* diamond-cubic Ge: LDA unit cell volume (8 atoms) 181.0 Å³
* BaBeAs₂ (I4/mmm): r2SCAN+rVV10 unit cell volume 360.5 Å³, number of formula units Z 4
* Na2Al2SiPb (P4mm): GGA-PBE unit cell volume (6 atoms) 143.2 Å³, volume per atom 23.87 Å³
* IrAsTe (P213): MACE-MPA-0 (machine-learned potential) unit cell volume 245.7 Å³, number of formula units Z 4, volume per atom 20.47 Å³
* LaZrPtH (P4/nmm): r²SCAN unit cell volume (Z = 2) 160.5 Å³
* Mn₅As₂Se₂ (P3m1): r2SCAN+rVV10 unit cell volume (9 atoms) 201.2 Å³
* CsPd₂Ti₄Te₈ (R3̄m): r2SCAN+rVV10 unit cell volume (hexagonal axes, 90 atoms) 2519 Å³, volume per atom 27.99 Å³
* Na₄Mg₄Pb₃ (I4/mmm): r²SCAN unit cell volume (22 atoms) 566.7 Å³
* BeNi (Pm-3m): GGA-PBEsol unit cell volume 17.25 Å³, number of formula units Z 1, volume per atom 8.627 Å³
* Sc₃FeRu₂Si₃ (Amm2): LDA unit cell volume 258.7 Å³, number of formula units Z 2
* ordered Si₁.₅Ge₀.₅C (I4̄m2): LDA unit cell volume 153.1 Å³, number of atoms in the cell 12
* GeSi₈As₃ (P3m1): HSE unit cell volume 1623 Å³, number of atoms in the cell 72
* Ag₅PO₄Te (P4/nmm): HSEsol+SOC unit cell volume 351.2 Å³, number of formula units Z 2
* ordered Hf₀.₅Ti₀.₅O₂ (P3̄m1): GGA-PBE unit cell volume (24 atoms) 652.2 Å³
* ordered K₁.₅Na₀.₅TeO₄ (P3̄m1): r²SCAN unit cell volume (14 atoms) 242.8 Å³
* Sr₂TiSnO₆ (P4/mmm): GGA-PBEsol unit cell volume 126.4 Å³, number of atoms in the cell 10